SrTe₃ (Im3̄m); r²SCAN; ΔEf: -0.89 eV per atom
K₂Sr₂CuO₂(CO₃)₂ (Cmce); r²SCAN; ΔEf: -2.11 eV per atom
PdVSiO₅ (Cmme); r2SCAN+U; ΔEf: -2.14 eV per atom
Li4MgCr2H12 (C2/m); r²SCAN; ΔEf: -0.20 eV per atom
Hg₃S₂F₂ (I2₁3); r²SCAN; ΔEf: -0.90 eV per atom
NaIrSnH₆ (F4̄3m); r²SCAN; ΔEf: -0.13 eV per atom
VNbN₂ (P6̄m2); PET-OMat-S (machine-learned potential); ΔEf: -1.12 eV per atom
TiO₂ (Pmmn); r2SCAN+rVV10; ΔEf: -3.31 eV per atom; vs experimental value: TiO2 (rutile, P42/mnm): formation enthalpy -225 kcal/mol (298 K)
K2ZrTe3 (Cmc21); r2SCAN+rVV10; ΔEf: -1.18 eV per atom
La₃Sn₇ (Cmmm); PBE; ΔEf: -0.64 eV per atom
NaLiO (P4/nmm); vdW-DF3-opt2; ΔEf: -1.66 eV per atom
NaHfF₅ (Pnma); r²SCAN; ΔEf: -3.81 eV per atom
BiIrBr (P3̄m1); r2SCAN+D4; ΔEf: 0.02 eV per atom
MoH₂ (P6₃mc); r²SCAN; ΔEf: 0.07 eV per atom
RbNaPb₂Se₃ (P1̄); PBEsol; ΔEf: -0.73 eV per atom
CsLiTlVO4 (Cmc21); r2SCAN+rVV10; ΔEf: -2.21 eV per atom